First-principles data

the Wannier-Mott model (on r2SCAN's masses and permittivity) predicts that SrHfSeS2 (space group #62) (remark: by the Wannier-Mott model) has a calculated binding energy of the exciton associated with the optical gap of 0.07 eV.
PET-OMat-S (machine-learned potential) predicts that indium boride (In2B) (space group #58) has a formation energy from the elements of 0.6 eV per atom.
PET-OMat-S (machine-learned potential) predicts that ScGaN2 (space group P3m1) (-1.5% biaxial strain in the (0001) plane) has an average volume per atom of 13 Å^3/atom.
RPBE+D3 gives a sheet of 4H-stannic selenide (3-layer slab) a surface IP of 5.9 eV.
optB86b-vdW predicts that hafnium tungsten ruthenium carbide (HfWRuC) (space group #187) (remark: doubtful: it includes the strain energy of another functional's geometry) has a formation energy from the elements of -0.3 eV per atom.
DFT (r2SCAN) predicts that Al2Sn (space group Fm-3m) has an average volume per atom of 24 Å^3/atom.
DFT (r2SCAN) predicts that tungsten iron cobalt boride (W4FeCoB4) (space group #83) has a D_calc of 14.30 g/cc, a ΔE vs. competing phases of 49 meV/atom, a cohesive energy Ec of 6.95 eV per atom and a Fermi-level density of states of 0.32 per eV per atom.
hybrid DFT (HSE06) predicts that NaGeCl3 (space group #173) has a calculated energy band gap of 4.1 eV.
r2SCAN+U predicts that bismuth manganese vanadium oxide (BiMnVO5) (space group #2) has a largest atomic magnetic moment of 4.17 μ_B, a saturation magnetization of 0.00 T and a FM stabilisation energy against the most favourable competing order of -1 meV per magnetic atom.
Measurements on unstrained BaF2 (Fm-3m) find a band gap of 10.6 eV. HSE06@PBE predicts that BaF2 (barium difluoride) (space group #225) (fixed PbF2 cell) has a calculated energy band gap of 9.4 eV.
DFT (r2SCAN) gives Li2Pt3Al6 (space group Immm) a formation energy from the elements of -0.9 eV per atom.
PBEsol+DMFT at 600 K with a fixed double counting gives titanium iron tin antimonide (Ti2Fe4SnSb) (space group #166) (double counting: fixed, kelvin: 600) a magnetic-ion contribution to the states at the poorer edge of the DMFT gap (0 if there is no gap or a wide band sets it) of 0.0 %.